First-principles data

orthorhombic Hf3S4 (Amm2)
functional: DFT-r2SCAN
unit cell volume: 268.9 Å³
number of formula units Z: 2

trigonal WNbSSe3 (P3m1)
functional: optPBE-vdW
unit cell volume (6 atoms): 129.9 Å³

rhombohedral KCl3 (potassium trichloride) (R-3m)
functional: DFT-HSE06
unit cell volume (hexagonal axes, Z = 3): 478.2 Å³

rhombohedral GaPd2Ba (R-3m)
functional: DFT-PBEsol
unit cell volume (hexagonal axes, 12 atoms): 273.7 Å³

trigonal InSeBr (indium selenide bromide) (P3m1)
functional: rev-vdW-DF2
unit cell volume: 85.44 Å³
number of formula units Z: 1

tetragonal CaSiAs2 (I-42d)
functional: DFT-PBEsol
unit cell volume: 375.2 Å³
number of atoms in the cell: 16
volume per atom: 23.45 Å³

trigonal Hg2CdMgTe4 (P3m1)
functional: DFT-PBEsol
unit cell volume: 273.3 Å³
number of atoms in the cell: 8

tetragonal Pb6CaSr (P4/mmm)
functional: PET-OMAD-S (machine-learned potential)
unit cell volume: 235.9 Å³
number of atoms in the cell: 8
volume per atom: 29.49 Å³

monoclinic GaAgSeSO8 (Cm)
functional: DFT-r2SCAN
unit cell volume (24 atoms): 307.2 Å³

HgO (P3121)
functional: MACE-MPA-0 (machine-learned potential)
unit cell volume: 108.4 Å³
number of atoms in the cell: 6

YPd4Cu2Al (R-3m)
functional: DFT-PBEsol
unit cell volume (hexagonal axes, Z = 3): 361.1 Å³
volume per atom: 15.04 Å³

In2TeS4 (I4/m)
functional: DFT-r2SCAN
unit cell volume: 373.8 Å³
number of atoms in the cell: 14